Computed values

According to PET-OMat-S (machine-learned potential), HfCd<sub>3</sub> (space group I4/mmm) has a unit cell volume (Z = 2) of 171.4 Å³.
According to PET-MAD-S 1.6 (machine-learned potential), MgAgP (space group P4/nmm) has a cell volume (6 atoms) of 105.8 Å³ and a volume per atom of 17.63 Å³.
According to PBE+U, EuCaGe (space group Pnma) has a volume of the unit cell (12 atoms) of 363.5 Å³.
According to GGA-PBE, AgBiSe<sub>2</sub> (space group R-3m) has a cell volume V (hexagonal axes, Z = 3) of 401.3 Å³.
According to r²SCAN, ZrZn<sub>2</sub>Al<sub>5</sub> (space group I4/mmm) has a unit cell volume (Z = 2) of 261.9 Å³ and a volume per atom of 16.37 Å³.
According to r²SCAN, Al<sub>2</sub>PSb (space group Pmn2<sub>1</sub>) has a unit cell volume of 196.8 Å³, a number of formula units Z of 2 and a volume per atom of 24.60 Å³.
According to r2SCAN+rVV10, Sn<sub>2</sub>Se<sub>2</sub>S (space group Immm) has a volume of the conventional unit cell of 255.2 Å³ and a number of formula units Z of 2.
According to r²SCAN, SrCa<sub>2</sub>In<sub>2</sub>N<sub>4</sub> (space group P2<sub>1</sub>/m) has a volume of the unit cell (Z = 8) of 1228 Å³.
According to HSEsol, ScIn<sub>31</sub>Te<sub>32</sub>S<sub>16</sub> (space group Cm) has a unit cell volume of 5173 Å³ and a number of atoms in the cell of 160.
At the r2SCAN+rVV10 level, K<sub>2</sub>Sr<sub>3</sub>I<sub>8</sub> (space group C2/m) shows a cell volume V (Z = 2) of 1261 Å³ and a volume per atom of 48.50 Å³.
At the GGA-PBEsol level, NbTi2AlB (space group P4/mmm) shows a cell volume (Z = 1) of 77.15 Å³.
At the GFN1-xTB (tight binding) level, GeSi7 (space group Amm2) shows a volume of the unit cell (16 atoms) of 356.2 Å³.
At the r2SCAN+rVV10 level, C<sub>18</sub>H<sub>9</sub>BO<sub>3</sub> (space group C2/c) shows a volume of the unit cell of 1164 Å³, a number of atoms in the cell of 124 and a volume per atom of 9.390 Å³.
At the r2SCAN+rVV10 level, K2NiF4-type Ba<sub>2</sub>PbO<sub>4</sub> shows a cell volume V (Z = 2) of 245.4 Å³ and a volume per atom of 17.53 Å³.
According to HSE06, AgCaSbO<sub>4</sub> (space group I-4) (remark: doubtful: it relaxed to a cell whose proportions differ from the given one's by over 8%) has a unit cell volume of 280.2 Å³ and a number of formula units Z of 2.
At the LDA level, HgB<sub>2</sub>C<sub>8</sub>N<sub>8</sub> (space group P-3m1) shows a volume of the unit cell (Z = 1) of 298.0 Å³.
According to r²SCAN, Ti<sub>2</sub>Pd<sub>3</sub> (space group Cmcm) has a unit-cell volume (20 atoms) of 308.2 Å³.
At the GFN1-xTB (tight binding) level, Al<sub>3</sub>PAs<sub>2</sub> (space group I-4m2) shows a unit cell volume of 258.3 Å³ and a number of formula units Z of 2.
According to r²SCAN, Y<sub>5</sub>PdSe<sub>4</sub> (space group C2/m) has a cell volume V of 484.6 Å³ and a number of atoms in the cell of 20.
At the HSE06 level, Al<sub>2</sub>Ga<sub>2</sub>SbAs<sub>3</sub> (space group Pmm2) shows a conventional cell volume of 195.3 Å³, a number of formula units Z of 1 and a volume per atom of 24.41 Å³.
According to GGA-PBEsol, InB<sub>4</sub>N<sub>3</sub>P<sub>2</sub> (space group R3m) has a unit cell volume (hexagonal axes, 30 atoms) of 299.3 Å³.
According to r2SCAN+rVV10+SOC, Pt<sub>4</sub>S<sub>2</sub>SeOTe<sub>4</sub> (space group Cm) has a conventional cell volume of 496.4 Å³ and a number of formula units Z of 2.
At the r²SCAN level, Sc35Al12N25 (space group C2/m) shows a unit-cell volume of 1993 Å³ and a number of atoms in the cell of 144.
At the PET-OMat-S (machine-learned potential) level, CeAuGe (space group P6<sub>3</sub>mc) shows a volume of the unit cell (6 atoms) of 137.8 Å³ and a volume per atom of 22.97 Å³.